Simulation summary

Ra3YbNb2O9 (P-3m1)
functional: r²SCAN
nearest neighbours (Nb–O): 1.95 Å
nearest neighbours (Yb–O): 2.28 Å
nearest neighbours (Ra–O): 2.96 Å

Y10RuZn3 (P63/mmc)
functional: r²SCAN
volume: 26.8 Å³/atom

ZrSiTe (No. 129), holes in the valence band
functional: HSE06+SOC
Seebeck coefficient at 600 K (doping 1e+18 per cm³): -9 μV/K
Seebeck coefficient at 600 K (doping 1e+19 per cm³): -9 μV/K
Seebeck coefficient at 600 K (doping 1e+20 per cm³): -10 μV/K

Sc3Se4 (No. 65)
functional: r²SCAN+rVV10
density: 4.77 g/cm³
energy above competing phases: -10 meV/atom
cohesive energy: 5.33 eV/atom
states at Fermi level: 0.29 per eV per atom

Fe2NiSi (No. 44)
functional: r²SCAN
density of states within about 0.4 eV of the Fermi level: 0.451 states/eV per atom
spin polarisation near the Fermi level: -22.11 %
highest zone-centre vibration of the computed cell: 337.8 cm⁻¹
largest spin moment on one atom: 2.923 μB

ZrCu6Ga6 (No. 71)
functional: r²SCAN
states at the Fermi level per eV per atom of its element (Zr 4d): 0.78
states at the Fermi level per eV per atom of its element (Cu 3d): 0.069
states at the Fermi level per eV per atom of its element (Ga 4s): 0.033
states at the Fermi level per eV per atom of its element (Ga 4p): 0.20

Pd3Pt3Ga2 (No. 47)
functional: r²SCAN
mean Bader charge (Pd): -0.12 e
mean Bader charge (Pt): -0.46 e
mean Bader charge (Ga): 0.86 e

MnNi8Al2 (No. 12)
functional: r²SCAN+SOC
spin magnetisation: 0.65 T

Y4PdAg (No. 216)
functional: r²SCAN
electrons per atom (filled shells, Y 4d): 2.1
band centre from the Fermi level (filled shells, Y 4d): -1.39 eV
electrons per atom (filled shells, Pd 4d): 9.2
band centre from the Fermi level (filled shells, Pd 4d): -3.76 eV
electrons per atom (filled shells, Ag 4d): 9.7
band centre from the Fermi level (filled shells, Ag 4d): -4.92 eV

Rb3OF (C2/c)
functional: r²SCAN+rVV10
mean Bader charge (Rb): 0.79 e
mean Bader charge (O): -1.47 e
mean Bader charge (F): -0.89 e

Ca3Ni4P4 (No. 71)
functional: r²SCAN
states at the Fermi level: 0.56 per eV per atom

K2Cu2PaTe4 (No. 12)
functional: r²SCAN+rVV10
band centre from the valence band top (filled shells, Pa 5f): -0.71 eV
electrons per atom (filled shells, Te 5s): 1.7
band centre from the valence band top (filled shells, Te 5s): -11.34 eV
electrons per atom (filled shells, Te 5p): 4.7
band centre from the valence band top (filled shells, Te 5p): -2.95 eV

C24H38Br2NiO2P2 (No. 2)
functional: r²SCAN+rVV10
bulk over shear modulus: 2.12
longitudinal sound speed: 3.41 km/s
transverse sound speed: 1.83 km/s
mean sound speed: 2.05 km/s
Debye temperature: 292 K
minimum lattice thermal conductivity: 0.90 W/(m K)

CrCmPoO6 (No. 163)
functional: r²SCAN
field gradient Vzz (Cr): -0.52 ×10²¹ V/m²
field gradient's asymmetry (Cr): 0.49
quadrupole coupling size (Cr): 1.87 MHz
highest NQR line (Cr): 0.973 MHz
field gradient Vzz (Po): 10.1 ×10²¹ V/m²
field gradient's asymmetry (Po): 0.30

Ca3As2P (No. 189)
functional: HSE06+SOC
undoped Seebeck coefficient (a, 300 K): 496 μV/K
undoped Seebeck coefficient (a, 600 K): 352 μV/K
undoped Seebeck coefficient (a, 900 K): 316 μV/K
undoped Seebeck coefficient (c, 300 K): -620 μV/K
undoped Seebeck coefficient (c, 600 K): -409 μV/K
undoped Seebeck coefficient (c, 900 K): -333 μV/K

Y2TiIr4Ga3 (No. 115)
functional: r²SCAN
electrons per atom (filled shells, Y 4d): 1.9
band centre from the Fermi level (filled shells, Y 4d): -2.81 eV
electrons per atom (filled shells, Ti 3d): 2.7
band centre from the Fermi level (filled shells, Ti 3d): -2.37 eV
electrons per atom (filled shells, Ir 5d): 8.1
band centre from the Fermi level (filled shells, Ir 5d): -2.79 eV

BaCa3Sn2Bi2 (No. 69)
functional: HSE
density of states within about 0.4 eV of the Fermi level: 0.404 states/eV per atom
highest zone-centre vibration of the computed cell: 171.4 cm⁻¹

Pt2Au13 (P-1)
functional: HISS
density of states within about 0.4 eV of the Fermi level: 0.224 states/eV per atom

Pt2Cu4Al (No. 12)
functional: GGA-PBEsol
formation energy: -0.30 eV/atom

SrAu2In3 (No. 12)
functional: r²SCAN
states at the Fermi level per eV per atom of its element (Sr 4d): 0.38
states at the Fermi level per eV per atom of its element (Au 5d): 0.076
states at the Fermi level per eV per atom of its element (In 5s): 0.072
states at the Fermi level per eV per atom of its element (In 5p): 0.38

MgCdTeSe (No. 9)
functional: r²SCAN+rVV10
mean Bader charge (Mg): 1.63 e
mean Bader charge (Cd): 0.72 e
mean Bader charge (Te): -1.10 e
mean Bader charge (Se): -1.25 e

BaCaNH (P63mc)
functional: GGA-PBEsol
hole mass (harmonic mean over directions): 1.788 m_e

alpha-Hg2MoO4 (C2/c)
functional: r²SCAN+D4
lattice thermal conductivity along a at 300 K by the Boltzmann equation in r2SCAN: 2.10 W/(m K)
lattice thermal conductivity along b at 300 K by the Boltzmann equation in r2SCAN: 0.87 W/(m K)
lattice thermal conductivity along c at 300 K by the Boltzmann equation in r2SCAN: 2.25 W/(m K)
share of the heat-carrying phonons' scattering that is by four-phonon collisions at 300 K by the Boltzmann equation in r2SCAN: 19.7 %
free path beyond which half of the heat is carried at 300 K by the Boltzmann equation in r2SCAN: 21.8 nm
mean lattice thermal conductivity with one isotope of each element at 300 K by the Boltzmann equation in r2SCAN: 2.06 W/(m K)

Cs3BiTe3 (Pnma), (110) surface
functional: r²SCAN+rVV10
surface energy: 0.24 J/m2

Cr5Al (No. 65)
functional: r²SCAN
absorption of a small sphere in water (400 to 700 nm): 8.7 μm²/μm³
absorption of a small sphere in water (700 to 1350 nm): 2.6 μm²/μm³

CaZn (No. 166), (11-20) face, 10.9 Å film
functional: HSE
density of states within about 0.2 eV of the Fermi level: 0.804 states/eV per atom

RhNi6Ag (No. 123), on the lattice of RhNi6Cu
functional: GGA-PBEsol
net magnetic moment: 0.51 μB/atom

ZnMnIrO6 (No. 163), at 600 K
functional: r²SCAN+U
median free path (heat carriers): 21 nm
median speed (heat carriers): 3.0 km/s
median lifetime (heat carriers): 6.4 ps

rhombohedral SnSb2Te4 (0001)/cubic SrO (100) interface
functional: r²SCAN+rVV10
work of separation: 0.344 J/m²
shortest distance across: 3.50 Å
interface dipole: 0.561 eV

Sc2WN4 (No. 62)
functional: r²SCAN
net magnetic moment: 0.00 μB/atom

Ca3MoO6 (No. 14)
functional: r²SCAN
nearest neighbours (Mo–O): 1.91 Å
nearest neighbours (Ca–O): 2.27 Å

Au3GaSe4 (I-42m)
functional: GGA-PBEsol
density of states within about 0.4 eV of the Fermi level: 0.488 states/eV per atom